compound & symmetry & method & result \\
\hline
tetragonal Pb₄SnSe₂Te₃ & I4mm, No. 107 & DFT (r2SCAN) & unit-cell volume (Z = 2) 651.0 Å³ \\
monoclinic Al₈C₃N₄ & Cm, No. 8 & r2SCANh & unit-cell volume (90 atoms) 974.7 Å³ \\
monoclinic Ca₂MgN₂ & C2/m, No. 12 & DFT (PBEsol) & unit cell volume (20 atoms) 339.5 Å³; volume per atom 16.97 Å³ \\
tetragonal KNiO₂ & I-42d, No. 122 & DFT (PBE) & unit-cell volume (16 atoms) 246.5 Å³ \\
rhombohedral copper(I) nitrate & R-3c, No. 167 & PBEsol+U & cell volume V (hexagonal axes, 30 atoms) 310.0 Å³ \\
triclinic Sr₁₄Nb₆O₂₉ & P1, No. 1 & DFT (r2SCAN) & unit cell volume (Z = 1) 767.8 Å³ \\
triclinic sodium orthostannate & P-1, No. 2 & PET-MAD-S 1.6+D3(BJ) (machine-learned potential) & cell volume 261.3 Å³; number of atoms in the cell 18; volume per atom 14.52 Å³ \\
rhombohedral Ag₄Zn & R-3m, No. 166 & DFT (r2SCAN) & unit-cell volume (hexagonal axes) 250.4 Å³; number of atoms in the cell 15 \\
orthorhombic V₄CrMo & Cmmm, No. 65 & PET-OMat-S (machine-learned potential) & volume of the unit cell (12 atoms) 161.7 Å³; volume per atom 13.48 Å³ \\
monoclinic La₆AsP₂Sb₃ & C2/m, No. 12 & hybrid DFT (HSE06) & cell volume V 753.2 Å³; number of atoms in the cell 24 \\
Fe3Ge & Fm-3m & DFT (r2SCAN) & unit-cell volume (Z = 4) 190.1 Å³; volume per atom 11.88 Å³ \\
trigonal BaBi₂O₆ & P-31m, No. 162 & MACE-MPA-0 (machine-learned potential) & conventional cell volume (Z = 1) 167.2 Å³; volume per atom 18.58 Å³ \\